DFT results

orthorhombic CsMgBi (Pnma, No. 62) by r2SCAN+rVV10 => conventional cell volume 423.2 Å³, number of formula units Z 4
monoclinic Y$_2$GaAlN$_4$ (C2/m, No. 12) by r2SCAN => conventional cell volume 187.0 Å³, number of formula units Z 2
tetragonal La$_3$Au$_2$ (I4/mmm, No. 139) by PBEsol => conventional cell volume (10 atoms) 270.5 Å³
cubic As$_3$BN$_4$ (P-43m, No. 215) by HSE06 => conventional cell volume (8 atoms) 92.90 Å³
monoclinic InSb (indium antimonide) (P2$_1$/m, No. 11) by r2SCAN (remark: doubtful) => conventional cell volume 112.1 Å³, number of atoms in the cell 4, volume per atom 28.03 Å³
monoclinic SiPN$_3$ (Cc, No. 9) by r2SCAN+rVV10 => conventional cell volume (Z = 4) 221.8 Å³
tetragonal Pb$_2$SnZnTe$_4$ (P4/mmm, No. 123) by PBEsol => conventional cell volume 242.1 Å³, number of formula units Z 1
orthorhombic CsMnFeF$_6$ (Imma, No. 74) by r2SCAN+U => conventional cell volume 596.2 Å³, number of formula units Z 4
trigonal SnZr$_2$CGe$_2$ (P3m1, No. 156) by rev-vdW-DF2 => conventional cell volume (Z = 1) 130.3 Å³
cubic Ta (tantalum) (Im-3m, No. 229) by PBEsol => conventional cell volume 35.43 Å³, number of atoms in the cell 2, volume per atom 17.71 Å³
TaW3Ni2 (Cmmm) by r2SCAN => conventional cell volume 172.7 Å³, number of formula units Z 2
trigonal SrTa$_2$O$_6$ (strontium metatantalate) (P-31m, No. 162) by r2SCAN => conventional cell volume (Z = 1) 130.4 Å³
Zn2Mg3Te5 (I-4m2) by r2SCAN => conventional cell volume 633.2 Å³, number of atoms in the cell 20, volume per atom 31.66 Å³
monoclinic ZnNb$_5$S$_{12}$ (P2/c, No. 13) by r2SCAN+rVV10 => conventional cell volume 717.5 Å³, number of atoms in the cell 36
monoclinic Rb$_2$BaHg$_2$F$_4$ (C2/m, No. 12) by r2SCAN+rVV10 => conventional cell volume 920.9 Å³, number of formula units Z 4
ScLuO3 (I4/mcm) by PBE => conventional cell volume 270.8 Å³, number of formula units Z 4